Calculated properties

Zn4O(AsO4)2 [P21/c], N on O's site, site 4e at 0.28 0.18 0.15 by r²SCAN with HSE06 band edges -> number of unpaired electrons in the +1 charge state 2, number of unpaired electrons in the 0 charge state 1, number of unpaired electrons in the -1 charge state 0.00
Ca1 O5 Te2 [P2_1/c, no. 14], tellurium-site vacancy, crystallographic site 4e, x/a = 0.26, y/b = 0.68, z/c = 0.22 by r²SCAN with HSE06 band edges -> number of unpaired electrons in the +3 charge state 1, number of unpaired electrons in the +1 charge state 1, number of unpaired electrons in the 0 charge state 2, number of unpaired electrons in the -1 charge state 1, number of unpaired electrons in the -2 charge state 0.00, number of unpaired electrons in the -3 charge state 1
Ag2 Cd1 Ga2 S8 Zn3 [P1, no. 1], cobalt dopant on a zinc site, Wyckoff position 1a (0.99, 0.5, 0.76) by r²SCAN with HSE06 band edges -> number of unpaired electrons in the +1 charge state 4, number of unpaired electrons in the 0 charge state 3, number of unpaired electrons in the -1 charge state 2
CaCN2 [R-3m], Si on N's site by r²SCAN with HSE06 band edges (remark: further charges may be stable) -> number of unpaired electrons in the +3 charge state 0.00, number of unpaired electrons in the +1 charge state 0.00, number of unpaired electrons in the 0 charge state 1, number of unpaired electrons in the -1 charge state 0.00
Pd3 Se8 Ta2 [Pbam, no. 55], tantalum antisite on the palladium site, at (x, y, z) = (0.14, 0.28, 0), Wyckoff 4g by r²SCAN with HSE06 band edges (remark: further charges may be stable) -> number of unpaired electrons in the +2 charge state 1, number of unpaired electrons in the +1 charge state 0.00
In2Te3 (indium sesquitelluride) [I4_1md, no. 109], tin dopant on an indium site by r²SCAN+rVV10 with HSE06 band edges -> number of unpaired electrons in the +1 charge state 0.00, number of unpaired electrons in the 0 charge state 1, number of unpaired electrons in the -1 charge state 0.00
YOF [Pnma], C on O's site by r²SCAN with HSE06 band edges -> number of unpaired electrons in the +4 charge state 0.00, number of unpaired electrons in the +1 charge state 1, number of unpaired electrons in the 0 charge state 0.00, number of unpaired electrons in the -1 charge state 1, number of unpaired electrons in the -2 charge state 0.00
monoclinic monocalcium gallate, chlorine dopant on an oxygen site, crystallographic site 4e, x/a = 0.03, y/b = 0.53, z/c = 0.82 by r²SCAN with HSE06 band edges -> number of unpaired electrons in the +1 charge state 0.00, number of unpaired electrons in the 0 charge state 1, number of unpaired electrons in the -1 charge state 0.00
MgZnTe2 [P-4m2], interstitial Mg by r²SCAN+rVV10 with HSE06 band edges -> number of unpaired electrons in the +2 charge state 0.00, number of unpaired electrons in the +1 charge state 1
O6 Sb2 W1 [P-1, no. 2], tungsten antisite on the antimony site, Wyckoff position 2i (0.38, 0.92, 0.33) by r²SCAN with HSE06 band edges (remark: further charges may be stable) -> number of unpaired electrons in the +3 charge state 0.00, number of unpaired electrons in the +2 charge state 1
As1 F1 Hg2 O4 [C2/c, no. 15], fluorine self-interstitial by r²SCAN with HSE06 band edges (remark: further charges may be stable) -> number of unpaired electrons in the 0 charge state 1, number of unpaired electrons in the -1 charge state 0.00
K2TiO3 (potassium metatitanate) [Cmcm, no. 63], gallium dopant on a titanium site by r²SCAN with HSE06 band edges -> number of unpaired electrons in the +1 charge state 0.00, number of unpaired electrons in the 0 charge state 1, number of unpaired electrons in the -1 charge state 0.00
Ga4 O9 Sr3 [P-1, no. 2], lithium dopant on a strontium site, Wyckoff position 2i (0.06, 0.05, 0.19) by r²SCAN with HSE06 band edges -> number of unpaired electrons in the +1 charge state 0.00, number of unpaired electrons in the 0 charge state 1, number of unpaired electrons in the -1 charge state 0.00
ScTaO4 [Pnc2], Ti on Ta's site by r²SCAN with HSE06 band edges -> number of unpaired electrons in the +2 charge state 1, number of unpaired electrons in the +1 charge state 0.00, number of unpaired electrons in the 0 charge state 1, number of unpaired electrons in the -1 charge state 0.00, number of unpaired electrons in the -2 charge state 1
BaAl(BO3)F2 (barium aluminum borate difluoride) [P-62c, no. 190], oxygen-site vacancy by r²SCAN with HSE06 band edges (remark: further charges may be stable) -> number of unpaired electrons in the +2 charge state 0.00, number of unpaired electrons in the 0 charge state 0.00, number of unpaired electrons in the -1 charge state 1
orthorhombic perovskite strontium zirconium oxide [Pnma, no. 62], fluorine dopant on an oxygen site, 4c site (0.48, 0.25, 0.57) by r²SCAN with HSE06 band edges (remark: further charges may be stable) -> number of unpaired electrons in the +1 charge state 0.00, number of unpaired electrons in the 0 charge state 1